{"compound": "high-temperature GeS2", "system": "holes", "method": "hybrid DFT (HSE06)", "Seebeck coefficient at 900 K (doping 1e+18 per cm³) [μV/K]": 742, "Seebeck coefficient at 900 K (doping 1e+19 per cm³) [μV/K]": 543, "Seebeck coefficient at 900 K (doping 1e+20 per cm³) [μV/K]": 345, "Seebeck coefficient at 900 K (doping 1e+21 per cm³) [μV/K]": 150}
{"compound": "alpha-PbO", "space_group": "P4/nmm", "system": "holes", "method": "r2SCAN with spin–orbit coupling", "Seebeck coefficient at 900 K (doping 1e+18 per cm³) [μV/K]": 728, "Seebeck coefficient at 900 K (doping 1e+19 per cm³) [μV/K]": 531, "Seebeck coefficient at 900 K (doping 1e+20 per cm³) [μV/K]": 332, "Seebeck coefficient at 900 K (doping 1e+21 per cm³) [μV/K]": 136}
{"compound": "K2NiF4-type Ca2GeO4", "system": "electrons", "method": "HSE06 with spin–orbit coupling", "Seebeck coefficient at 900 K (doping 1e+18 per cm³) [μV/K]": -531, "Seebeck coefficient at 900 K (doping 1e+19 per cm³) [μV/K]": -335, "Seebeck coefficient at 900 K (doping 1e+20 per cm³) [μV/K]": -156}
{"compound": "Ba3In2O5Te", "space_group": "P4/mmm", "system": "electrons", "method": "HSE06 with spin–orbit coupling", "Seebeck coefficient at 900 K (doping 1e+18 per cm³) [μV/K]": -189, "Seebeck coefficient at 900 K (doping 1e+19 per cm³) [μV/K]": -228, "Seebeck coefficient at 900 K (doping 1e+20 per cm³) [μV/K]": -95}
{"compound": "BiSbTe3", "space_group": "P2/m", "system": "electrons", "method": "r2SCAN with spin–orbit coupling", "remark": "The undoped crystal's own electrons and holes change the coefficient by 10 μV/K or more up to 10¹⁹ per cm³ at 300 K, up to 10¹⁹ at 600 K and up to 10²⁰ at 900 K, and the second set's often at heavier doping and lower temperature too. Those values, of which some even have their sign reversed, hang on the gap, and on giving electrons and holes the same relaxation time. r2SCAN usually makes a gap too narrow. HSE06 gives these bands a gap of 0.12 eV", "Seebeck coefficient at 900 K (doping 1e+20 per cm³) [μV/K]": -95, "Seebeck coefficient at 900 K (doping 1e+21 per cm³) [μV/K]": -83}
{"compound": "Mo2TeSe2S", "space_group": "P3m1", "system": "holes", "method": "HSE06 with spin–orbit coupling", "Seebeck coefficient at 900 K (doping 1e+18 per cm³) [μV/K]": 8, "Seebeck coefficient at 900 K (doping 1e+19 per cm³) [μV/K]": 9, "Seebeck coefficient at 900 K (doping 1e+20 per cm³) [μV/K]": 17, "Seebeck coefficient at 900 K (doping 1e+21 per cm³) [μV/K]": 37}
{"compound": "magnesite (MgCO3)", "space_group": "R-3c", "system": "holes", "method": "r2SCAN with spin–orbit coupling", "Seebeck coefficient at 900 K (doping 1e+18 per cm³) [μV/K]": 908, "Seebeck coefficient at 900 K (doping 1e+19 per cm³) [μV/K]": 710, "Seebeck coefficient at 900 K (doping 1e+20 per cm³) [μV/K]": 512, "Seebeck coefficient at 900 K (doping 1e+21 per cm³) [μV/K]": 312}
{"compound": "Ca2MgAs2", "space_group": "Cmc21", "system": "electrons", "method": "r2SCAN with spin–orbit coupling", "Seebeck coefficient at 900 K (doping 1e+18 per cm³) [μV/K]": -567, "Seebeck coefficient at 900 K (doping 1e+19 per cm³) [μV/K]": -371, "Seebeck coefficient at 900 K (doping 1e+20 per cm³) [μV/K]": -190, "Seebeck coefficient at 900 K (doping 1e+21 per cm³) [μV/K]": -83}
{"compound": "ScAgSn", "space_group": "P-62m", "system": "holes", "method": "HSE06 with spin–orbit coupling", "Seebeck coefficient at 900 K (doping 1e+18 per cm³) [μV/K]": -4, "Seebeck coefficient at 900 K (doping 1e+19 per cm³) [μV/K]": -4, "Seebeck coefficient at 900 K (doping 1e+20 per cm³) [μV/K]": 0, "Seebeck coefficient at 900 K (doping 1e+21 per cm³) [μV/K]": 47}
{"compound": "HfZrO4", "space_group": "Cmmm", "system": "electrons", "method": "HSE06 with spin–orbit coupling", "Seebeck coefficient at 900 K (doping 1e+18 per cm³) [μV/K]": -762, "Seebeck coefficient at 900 K (doping 1e+19 per cm³) [μV/K]": -564, "Seebeck coefficient at 900 K (doping 1e+20 per cm³) [μV/K]": -367, "Seebeck coefficient at 900 K (doping 1e+21 per cm³) [μV/K]": -187}
{"compound": "CdZn4S5", "space_group": "P3m1", "system": "holes", "method": "HSE06 with spin–orbit coupling", "Seebeck coefficient at 900 K (doping 1e+18 per cm³) [μV/K]": 629, "Seebeck coefficient at 900 K (doping 1e+19 per cm³) [μV/K]": 431, "Seebeck coefficient at 900 K (doping 1e+20 per cm³) [μV/K]": 237, "Seebeck coefficient at 900 K (doping 1e+21 per cm³) [μV/K]": 97}
{"compound": "Li2SiF6", "space_group": "P321", "system": "electrons", "method": "HSE06 with spin–orbit coupling", "Seebeck coefficient at 900 K (doping 1e+18 per cm³) [μV/K]": -585, "Seebeck coefficient at 900 K (doping 1e+19 per cm³) [μV/K]": -388, "Seebeck coefficient at 900 K (doping 1e+20 per cm³) [μV/K]": -200}
{"compound": "Zn3BeTe4", "space_group": "P-43m", "system": "electrons", "method": "r2SCAN with spin–orbit coupling", "Seebeck coefficient at 900 K (doping 1e+18 per cm³) [μV/K]": -671, "Seebeck coefficient at 900 K (doping 1e+19 per cm³) [μV/K]": -473, "Seebeck coefficient at 900 K (doping 1e+20 per cm³) [μV/K]": -284, "Seebeck coefficient at 900 K (doping 1e+21 per cm³) [μV/K]": -134}
{"compound": "LaPdSbO6", "space_group": "P312", "system": "electrons", "method": "r2SCAN with spin–orbit coupling", "Seebeck coefficient at 900 K (doping 1e+18 per cm³) [μV/K]": -810, "Seebeck coefficient at 900 K (doping 1e+19 per cm³) [μV/K]": -612, "Seebeck coefficient at 900 K (doping 1e+20 per cm³) [μV/K]": -414, "Seebeck coefficient at 900 K (doping 1e+21 per cm³) [μV/K]": -218}
{"compound": "Ag2CdSiO4", "space_group": "I-4", "system": "electrons", "method": "HSE06 with spin–orbit coupling", "Seebeck coefficient at 900 K (doping 1e+18 per cm³) [μV/K]": -503, "Seebeck coefficient at 900 K (doping 1e+19 per cm³) [μV/K]": -307, "Seebeck coefficient at 900 K (doping 1e+20 per cm³) [μV/K]": -132}
{"compound": "rhombohedral BaBiO3", "system": "electrons", "method": "HSE06 with spin–orbit coupling", "Seebeck coefficient at 900 K (doping 1e+18 per cm³) [μV/K]": -194, "Seebeck coefficient at 900 K (doping 1e+19 per cm³) [μV/K]": -332, "Seebeck coefficient at 900 K (doping 1e+20 per cm³) [μV/K]": -187, "Seebeck coefficient at 900 K (doping 1e+21 per cm³) [μV/K]": -64}